First-principles data

NbTa4GeB2 in I4/mcm, No. 140 / r2SCAN / resistivity times mean free path along worst axis 23.5 ×10⁻¹⁶ Ω m²
SnPd6Ni in P4/mmm, No. 123 / r2SCAN / resistivity times mean free path along worst axis 14.3 ×10⁻¹⁶ Ω m²
Ga2Ag4Y3 in C2/m, No. 12 / r2SCAN / resistivity times mean free path along worst axis 19.1 ×10⁻¹⁶ Ω m²
Zr5Te in C2/m, No. 12 / r2SCAN / resistivity times mean free path along worst axis 18.8 ×10⁻¹⁶ Ω m²
Ti4CuAg in P4/mmm / r2SCAN / resistivity times mean free path along worst axis 24.9 ×10⁻¹⁶ Ω m²
Zn8Ag2Cu in C2/m, No. 12 / r2SCAN / resistivity times mean free path along worst axis 12.1 ×10⁻¹⁶ Ω m²
Ga2Rh4MnMg in P4/mmm, No. 123 / r2SCAN / resistivity times mean free path along worst axis 16.8 ×10⁻¹⁶ Ω m²
GaRuZr in P-62m, No. 189 / r2SCAN / resistivity times mean free path along worst axis 16.5 ×10⁻¹⁶ Ω m²
Sr2AuGa5 in Cmcm / r2SCAN / resistivity times mean free path along worst axis 38.6 ×10⁻¹⁶ Ω m²
Ca2MgIn2 in C2/m / r2SCAN / resistivity times mean free path along worst axis 35.1 ×10⁻¹⁶ Ω m²
Re2Yb2SrBa3O12 in Cm, No. 8 / r2SCAN / resistivity times mean free path along worst axis 61.3 ×10⁻¹⁶ Ω m² / spin polarisation of current 100 %
Ga2ZnPd2MgLi2 in P-4m2, No. 115 / r2SCAN / resistivity times mean free path along worst axis 11.0 ×10⁻¹⁶ Ω m²
Y2Sn5 in Pmmn / r2SCAN / resistivity times mean free path along worst axis 53.9 ×10⁻¹⁶ Ω m²
FeV7 in I4/mmm, No. 139 / r2SCAN / resistivity times mean free path along worst axis 15.8 ×10⁻¹⁶ Ω m²
Hf2Ni2Ga in Cmmm / r2SCAN / resistivity times mean free path along worst axis 19.6 ×10⁻¹⁶ Ω m²
RuNi3La3 in C2/m, No. 12 / r2SCAN / resistivity times mean free path along worst axis 35.1 ×10⁻¹⁶ Ω m²